Computed values

With r2SCAN, we obtain for Ag₂ZnZr₂F₁₄ in C2/m a magnetic moment of 0.00 μB/formula unit.

Calculations on Hf2RuAl3 in P63/mmc with r2SCAN (remark: the magnetic order is undecided) yield a total spin moment of 0.39 μB/formula unit.

With AM05, we obtain for C14 ScOs₂ a magnetic moment of 0.00 μB per formula unit.

Calculations on Sc₂CuGe₂ in C2/m with r2SCAN yield a magnetic moment of 0.39 μB per formula unit.

Calculations on Cs₄Fe₃NiF₁₂ in Im3̄m with r2SCAN (remark: another spin order may be lower) yield a magnetic moment of 10.0 μB/formula unit.

Calculations on Ti₂SiS₅ in P1̄ with r2SCAN+rVV10 yield a total magnetic moment of 0.00 μB per formula unit.

With r2SCAN, we obtain for zincblende HgSe in F4̄3m a total spin moment per formula unit of 0.00 μB.

With r2SCAN, we obtain for CeCuCd in P6̄2m a magnetic moment per formula unit of 1.3 μB.

Calculations on CaTiN₂ in P6₃/mmc with r2SCAN yield a total spin moment of 0.00 μB per formula unit.

Calculations on Nb5Cu in Cmmm with r2SCAN yield a magnetic moment of 0.00 μB/formula unit.

Calculations on NaLuO₂ in C2/m with PBEsol yield a total magnetic moment per formula unit of 0.00 μB.

Calculations on K₂Zn₁₃Te₁₄ in Cmm2 with r2SCAN+rVV10 yield a net magnetic moment per f.u. of 0.00 μB.

Calculations on Ti₃MnFe₂ in P4/mmm with MGGAC yield a total magnetic moment per formula unit of 0.62 μB.

With r2SCAN+U+rVV10, we obtain for Cs3VCl6 in P21/c a total spin moment of 2.0 μB per formula unit.

With AM05, we obtain for MnCoNi₃ in Cm (remark: another spin order may be lower) a magnetic moment of 5.63 μB/formula unit.

Calculations on Ir₂CoPdSi₂ in P3m1 with PBEsol (remark: another spin order may be lower) yield a magnetic moment per formula unit of 0.73 μB.

With r2SCAN+rVV10, we obtain for Tl₂ZnTe₂ in P4₂/mcm a total spin moment of 0.00 μB/formula unit.

Calculations on VSn₂S₄Se₂ in C2/m with BEEF-vdW (remark: another spin order may be lower) yield a total magnetic moment of 1.01 μB per formula unit.

With r2SCAN, we obtain for LiReGa₂ in I4/mmm a magnetic moment of 0.00 μB/formula unit.

With r2SCAN, we obtain for TlBiO₂ in Pbcm a net magnetic moment per f.u. of 0.00 μB.

Calculations on GdScSi in I4/mmm with r2SCAN yield a magnetic moment per formula unit of 8.06 μB.

Calculations on skutterudite CeOs₄P₁₂ with AM05 yield a magnetic moment per formula unit of 0.00 μB.

With r2SCAN+rVV10, we obtain for MnCoAsF in Pm (remark: the magnetic order is undecided) a total spin moment of 1.2 μB/formula unit.

Calculations on HfPtGa in P6₃/mmc with r2SCAN yield a magnetic moment of 0.00 μB/formula unit.